Simulation summary

PBE run on LiNbO3 (C2/m, No. 12) finished: unit cell volume = 251.5 Å³, number of atoms in the cell = 20
r2SCAN0 run on Tl2SeO4 (Pnma) (remark: it relaxed far from the starting structure) finished: unit cell volume (28 atoms) = 535.9 Å³, volume per atom = 19.14 Å³
r2SCAN run on CaCu5-type Co5Y finished: unit cell volume = 82.62 Å³, number of atoms in the cell = 6
PET-OMat-S (machine-learned potential) run on Al2In4N3Sb3 (P3m1, No. 156) finished: unit cell volume = 275.5 Å³, number of atoms in the cell = 12, volume per atom = 22.96 Å³
PET-OMAD-S (machine-learned potential) run on AlB3N4 (P-43m, No. 215) finished: unit cell volume = 55.73 Å³, number of atoms in the cell = 8, volume per atom = 6.966 Å³
r2SCAN run on B2CHf3 (I4/mmm, No. 139) finished: unit cell volume (Z = 2) = 161.6 Å³
PBE+D3(BJ) run on NaTl-type LiZn finished: unit cell volume (16 atoms) = 216.8 Å³
r2SCAN run on B2CoNb (Pnma, No. 62) finished: unit cell volume (Z = 4) = 151.7 Å³
PET-MAD-S 1.6 (machine-learned potential) run on Ba2Sr2Zn (I4/mmm, No. 139) finished: unit cell volume = 481.3 Å³, number of atoms in the cell = 10
PET-MAD-S 1.6 (machine-learned potential) run on elpasolite AlF6NaRb2 (Fm-3m, No. 225) finished: unit cell volume = 565.9 Å³, number of formula units Z = 4
PBEsol run on PdTa2O6 (Cmmm) finished: unit cell volume (36 atoms) = 424.4 Å³
r2SCAN run on Ge2Ir2Y (P4/nmm, No. 129) finished: unit cell volume (10 atoms) = 177.3 Å³